Simulation summary

Formula & Symmetry & lab value & Theory & Result \\
\hline
Zr2CoCu & P4/mmm & - & r2SCAN & Zr magnetic moment -0.28 Bohr magnetons; Co magnetic moment 1.58 Bohr magnetons; Cu magnetic moment -0.09 Bohr magnetons \\
CsIrP2O8 & R-3 & - & r2SCAN & Ir magnetic moment 0.76 Bohr magnetons \\
RhCoTi2 & Fm-3m & - & r2SCAN & Co magnetic moment 1.56 Bohr magnetons; Rh magnetic moment 0.29 Bohr magnetons \\
PuI2Br & Immm & - & r2SCAN+rVV10 & Pu magnetic moment 4.83 Bohr magnetons; I magnetic moment -0.05 Bohr magnetons; Br magnetic moment -0.03 Bohr magnetons \\
Np3HgCs2S8 & R3m & - & r2SCAN+rVV10 & Np magnetic moment 2.56 Bohr magnetons \\
GaInCuO4 & R3m & - & r2SCAN & Cu magnetic moment 0.69 Bohr magnetons \\
Y2CeCs3Te6 & C2/m & - & r2SCAN+rVV10 & Ce magnetic moment 1.04 Bohr magnetons \\
MnEuKH6 & F-43m & - & r2SCAN & Eu magnetic moment 6.74 Bohr magnetons; Mn magnetic moment -1.49 Bohr magnetons \\
NiAs-type CrTe & P6_3/mmc & ordered moment = 2.45 μB (NiAs type, for Cr) & r2SCAN & Cr magnetic moment 3.86 Bohr magnetons; Te magnetic moment -0.16 Bohr magnetons \\
Na2GaTiCl6 & P1 & - & r2SCAN+U+rVV10 & Ti magnetic moment 0.84 Bohr magnetons \\
CeGdCu2O2Se2 & P4mm & - & r2SCAN & Ce magnetic moment -0.92 Bohr magnetons; Gd magnetic moment 6.84 Bohr magnetons \\
LaCeMn2Sb2O2 & P4mm & - & r2SCAN & Ce magnetic moment 0.93 Bohr magnetons \\